DFT results

monoclinic hafnia in P2_1/c, complex formed by Lu replacing Hf and Y replacing Hf by r²SCAN => ΔE relative to the closest pair (lowest found, q = -2, d = 4.54 Å) -0.06 eV